Computed values

Task: estimate the DFT-r2SCAN result for Sc3GeS2 in Immm.
Answer: unit cell volume (12 atoms) 226.2 Å³